Computed values

r2SCAN gives MnFe2Co2 [R-3m] a shear modulus of 110 GPa and a tensile modulus of 274 GPa.
r2SCAN predicts that ScZrPd2 [P4/mmm] has a shear modulus of 29.0 GPa, a tensile modulus of 81.0 GPa, a Poisson's ratio of 0.40, a density ρ of 7.97 g/cm3, a bulk modulus (K) of 129 GPa and an elastic anisotropy (universal index) of 0.92.
r²SCAN+rVV10 gives Ga2Te3 (digallium tritelluride) [I41md] a shear modulus of 13.3 GPa, a tensile modulus of 33.1 GPa, a Poisson's ratio of 0.25, a density ρ of 5.01 g/cm3, a bulk modulus (K) of 20.9 GPa and an elastic anisotropy (universal index) of 1.8. When Ga2Te3 (α, F-43m) is measured, the density is 5.57 g/cm³ (300 K).
r2SCAN gives ordered Cu3Ta0.5Nb0.5S4 [P-4m2] a shear modulus of 27 GPa and a tensile modulus of 67 GPa.
r²SCAN+U gives Cu3Zn(P2O7)2 [P1] a shear modulus of 49 GPa and a tensile modulus of 124 GPa.
r2SCAN predicts that arsenopyrite-type FeSbS has a shear modulus of 105 GPa, a tensile modulus of 247 GPa, a Poisson's ratio of 0.18, a density ρ of 7.05 g/cm3, a bulk modulus (K) of 128 GPa and an elastic anisotropy (universal index) of 0.20. Experimentally, FeSbS (P21/c) has a density of 6.72 g/cm³ (gudmundite, measured on natural mineral).
r2SCAN predicts that Ba7Ag(BO3)6 [P-1] has a shear modulus of 25.6 GPa, a tensile modulus of 67.5 GPa, a Poisson's ratio of 0.32, a density ρ of 4.92 g/cm3, a bulk modulus (K) of 59.3 GPa and an elastic anisotropy (universal index) of 0.54.
r2SCAN gives K3BaNb4O12 [Im-3m] a shear modulus of 121 GPa and a tensile modulus of 301 GPa.
r2SCAN predicts that Nb4Pd [Fmmm] has a shear modulus of 49.9 GPa, a tensile modulus of 137 GPa, a Poisson's ratio of 0.38, a density ρ of 9.19 g/cm3, a bulk modulus (K) of 183 GPa and an elastic anisotropy (universal index) of 0.12.
r²SCAN+rVV10 gives CsH3PO3F [P21/c] a shear modulus of 8.8 GPa, a tensile modulus of 23.2 GPa, a Poisson's ratio of 0.32, a density ρ of 3.24 g/cm3, a bulk modulus (K) of 20.9 GPa and an elastic anisotropy (universal index) of 1.3.
r²SCAN+rVV10 predicts that AgHgCdInS4 [I-4] has a shear modulus of 14 GPa and a tensile modulus of 39 GPa.
r2SCAN predicts that CaPd6Ga4 [P-6m2] has a shear modulus of 48.2 GPa, a tensile modulus of 129 GPa, a Poisson's ratio of 0.34, a density ρ of 8.86 g/cm3, a bulk modulus (K) of 135 GPa and an elastic anisotropy (universal index) of 0.18.
r2SCAN gives sulvanite-type copper vanadium selenide a shear modulus of 24 GPa and a tensile modulus of 59 GPa.
r2SCAN gives Mg4GaGe3 [Pmm2] a shear modulus of 21.0 GPa, a tensile modulus of 56.4 GPa, a Poisson's ratio of 0.34, a density ρ of 4.05 g/cm3, a bulk modulus (K) of 59.4 GPa and an elastic anisotropy (universal index) of 1.4.
r2SCAN predicts that HfTiAgAu [P4mm] has a shear modulus of 59.6 GPa, a tensile modulus of 156 GPa, a Poisson's ratio of 0.31, a density ρ of 12.1 g/cm3, a bulk modulus (K) of 133 GPa and an elastic anisotropy (universal index) of 1.1.
r2SCAN gives Cu2GaBS4 [I-4] a shear modulus of 50 GPa and a tensile modulus of 129 GPa.
r2SCAN gives TiRhAs [Pnma] a shear modulus of 82.3 GPa, a tensile modulus of 216 GPa, a Poisson's ratio of 0.31, a density ρ of 8.36 g/cm3, a bulk modulus (K) of 193 GPa and an elastic anisotropy (universal index) of 0.13.
r2SCAN gives MnFe2Sn3 [Cmmm] a shear modulus of 52 GPa.
r²SCAN+U gives AlVWO6 [Pbcn] a shear modulus of 115 GPa and a tensile modulus of 295 GPa.
r2SCAN gives Mg4Au5Ge [P4/mmm] a shear modulus of 25.2 GPa, a tensile modulus of 69.5 GPa, a Poisson's ratio of 0.38, a density ρ of 10.9 g/cm3, a bulk modulus (K) of 94.9 GPa and an elastic anisotropy (universal index) of 2.7.
r²SCAN+rVV10 predicts that ordered SiTe0.5S0.5 [P21/m] has a shear modulus of 21 GPa and a tensile modulus of 51 GPa.
r²SCAN+U predicts that Ra2Mn(OH)6 [P21/c] has a shear modulus of 16 GPa and a tensile modulus of 42 GPa.
r2SCAN predicts that NbNi9Sn2 [P4/mmm] has a shear modulus of 90.1 GPa, a tensile modulus of 235 GPa, a Poisson's ratio of 0.30, a density ρ of 9.60 g/cm3, a bulk modulus (K) of 198 GPa and an elastic anisotropy (universal index) of 0.30.
r2SCAN predicts that BaMg4Ge3 [P4/mmm] has a shear modulus of 44.8 GPa, a tensile modulus of 104 GPa, a Poisson's ratio of 0.16, a density ρ of 4.01 g/cm3, a bulk modulus (K) of 51.6 GPa and an elastic anisotropy (universal index) of 0.04.